First-principles data

Ba2(O2)F2 (C2/m, monoclinic) | DFT (r2SCAN) | ∂Eg/∂p 8.5 meV/GPa | calculated band-gap deformation potential dE_g/d ln V -0.54 eV | calculated aV (lowest direct gap) -0.49 eV | bulk modulus of elasticity 63.3 GPa
NiPt5 (P4/mmm, tetragonal) | DFT (r2SCAN) | 3d orbital population per Ni atom (occupied states) 8.7 | nickel 3d band centre (filled states only, Fermi level at zero) -2.27 eV | 5d orbital population per Pt atom (occupied states) 8.9 | platinum 5d band centre (filled states only, Fermi level at zero) -3.43 eV
SnO2 (Fdd2, orthorhombic) | hybrid DFT (HSE06) | calculated smallest direct band-gap energy Eg,dir 3.79 eV [expt.: SnO2 (P42/mnm): band gap 3.6 eV (n-type)]
ZnIn2SnP4 (Pmm2, orthorhombic) | r2SCAN0 | calculated electronic band gap 2.02 eV
RbC3O3 (C2/m, monoclinic), neutral Rb vacancy, 28-atom simulation cell | DSH | calculated electronic gap between occupied and empty levels 1.928 eV | total spin moment per cell 1 Bohr magnetons | largest on-site spin moment 0.164 Bohr magnetons
theta-CuAl2, absolute temperature 300 K | DFT (r2SCAN) | median mean free path of heat-carrying phonons 24 nm | median speed of heat-carrying phonons 3.1 km s⁻¹ | median phonon lifetime (heat-carrying modes) 6.8 ps
La2ScTaO7 (Imma, orthorhombic), absolute temperature 300 K | DFT (r2SCAN) | frequency at 50% cumulative lattice thermal conductivity for 100 nm grains 77 cm⁻¹ | frequency at 90% cumulative lattice thermal conductivity for 100 nm grains 343 cm⁻¹
InGa2Te3 (C2/m, monoclinic), Ga vacancy, Wyckoff site 4i, x = 0.24, y = 0, z = 0.29 | r2SCAN+rVV10 with HSE06 band edges (remark: further charges may be stable) | unpaired electron number in the q = -1 state 0.00 | unpaired electron number in the q = -2 state 1 | unpaired electron number in the q = -3 state 0.00